Computed values

Calculations on Rh3PdZn4 in P4/mmm with DFT (r2SCAN) yield an E_hull of 1 meV/atom, a cohesive energy per atom of 3.79 eV atom⁻¹, a DOS(EF) of 0.37 per eV per atom, a bare Sommerfeld coefficient of 6.96 mJ/(mol K²) and a theoretical density of 10.45 g/cm^3.

With DFT (r2SCAN), we obtain for hexagonal Mg₂Ni₃Rh in P6₃/mmc an E_hull of 0.0 meV/atom, a cohesive energy per atom of 4.05 eV atom⁻¹, a DOS(EF) of 0.50 per eV per atom, a bare Sommerfeld coefficient of 7.02 mJ/(mol K²) and a theoretical density of 6.73 g/cm^3.

Calculations on Ta3V3Sb2 in R32 with DFT (r2SCAN) yield an E_hull of 25 meV/atom, a cohesive energy per atom of 5.57 eV atom⁻¹, a DOS(EF) of 0.39 per eV per atom, a bare Sommerfeld coefficient of 7.44 mJ/(mol K²), a theoretical density of 11.73 g/cm^3 and a formation energy per atom including spin-orbit coupling of -0.197 eV atom⁻¹.

With DFT (r2SCAN), we obtain for Na15Sn4 in I-43d an E_hull of 0.0 meV/atom, a cohesive energy per atom of 1.75 eV atom⁻¹, a DOS(EF) of 0.57 per eV per atom, a bare Sommerfeld coefficient of 25.5 mJ/(mol K²), a theoretical density of 2.44 g/cm^3 and a formation energy per atom including spin-orbit coupling of -0.216 eV atom⁻¹.